## Y4AsPSe2 (P2/m)
DFT (r2SCAN) results
Vzz(As): 0.96 ×10²¹ V/m²
η of the EFG at As: 0.43
unsigned quadrupole coupling constant (QCC) of As: 7.25 MHz
highest nuclear quadrupole resonance frequency of arsenic: 3.73 MHz
Vzz(P): 0.49 ×10²¹ V/m²
η of the EFG at P: 0.17

## RbCuMgS2 (Cmme, No. 67)
r²SCAN+rVV10 results
Vzz(S): 2.96 ×10²¹ V/m²
η of the EFG at S: 0.43
unsigned quadrupole coupling constant (QCC) of S: 4.97 MHz
highest nuclear quadrupole resonance frequency of sulfur: 2.56 MHz

## CoMnS4 (P21/c)
DFT (r2SCAN) results
Vzz(Co): -2.55 ×10²¹ V/m²
η of the EFG at Co: 0.85
unsigned quadrupole coupling constant (QCC) of Co: 25.9 MHz
highest nuclear quadrupole resonance frequency of cobalt: 5.13 MHz
Vzz(Mn): -4.93 ×10²¹ V/m²
η of the EFG at Mn: 0.54

## MnTa2F12 (P-1, No. 2)
r²SCAN+U+rVV10 results
Vzz(Mn): -1.00 ×10²¹ V/m²
η of the EFG at Mn: 0.77
unsigned quadrupole coupling constant (QCC) of Mn: 7.98 MHz
highest nuclear quadrupole resonance frequency of manganese: 2.19 MHz
Vzz(Ta): 5.70 ×10²¹ V/m²
η of the EFG at Ta: 0.31

## C9H10AgClN6O4 (P-1)
r²SCAN+rVV10 results
Vzz(Ag): -14.4 ×10²¹ V/m²
η of the EFG at Ag: 0.05
Vzz(Cl): -0.156 ×10²¹ V/m²
η of the EFG at Cl: 0.91
unsigned quadrupole coupling constant (QCC) of Cl: 0.308 MHz
highest nuclear quadrupole resonance frequency of chlorine: 0.174 MHz

## LiSr2TaN3F (Pbca, No. 61)
DFT (r2SCAN) results
Vzz(Li): -0.21 ×10²¹ V/m²
η of the EFG at Li: 0.50
unsigned quadrupole coupling constant (QCC) of Li: 0.204 MHz
highest nuclear quadrupole resonance frequency of lithium: 0.106 MHz
Vzz(Ta): -22.4 ×10²¹ V/m²
η of the EFG at Ta: 0.41

## C8H6N2S6 (P21/c)
r²SCAN+rVV10 results
Vzz(N): -5.58 ×10²¹ V/m²
η of the EFG at N: 0.14
unsigned quadrupole coupling constant (QCC) of N: 2.76 MHz
highest nuclear quadrupole resonance frequency of nitrogen: 2.17 MHz

## disilicon hexaiodide (R-3, No. 148)
r²SCAN+rVV10 results
Vzz(Si): -3.41 ×10²¹ V/m²
η of the EFG at Si: 0.00
Vzz(I): 75.5 ×10²¹ V/m²
η of the EFG at I: 0.02
unsigned quadrupole coupling constant (QCC) of I: 1256 MHz
highest nuclear quadrupole resonance frequency of iodine: 377 MHz

## Rb2Hg2UBr6 (C2/m, No. 12)
r²SCAN+rVV10 results
Vzz(Rb): 1.85 ×10²¹ V/m²
η of the EFG at Rb: 0.38
unsigned quadrupole coupling constant (QCC) of Rb: 5.98 MHz
highest nuclear quadrupole resonance frequency of rubidium: 3.06 MHz

## Ta2Be (I4/mcm, No. 140)
DFT (r2SCAN) results
Vzz(Ta): 19.5 ×10²¹ V/m²
η of the EFG at Ta: 0.32
unsigned quadrupole coupling constant (QCC) of Ta: 1491 MHz
highest nuclear quadrupole resonance frequency of tantalum: 316 MHz
Vzz(Be): 0.19 ×10²¹ V/m²
η of the EFG at Be: 0.00

## C2H5N9O (P21/c, No. 14)
r²SCAN+rVV10 results
Vzz(O): -13.2 ×10²¹ V/m²
η of the EFG at O: 0.79
unsigned quadrupole coupling constant (QCC) of O: 8.15 MHz
highest nuclear quadrupole resonance frequency of oxygen: 2.23 MHz

## LaFeIrGe2 (I-4m2)
DFT (r2SCAN) results
Vzz(Ge): 8.12 ×10²¹ V/m²
η of the EFG at Ge: 0.24
unsigned quadrupole coupling constant (QCC) of Ge: 38.5 MHz
highest nuclear quadrupole resonance frequency of germanium: 6.39 MHz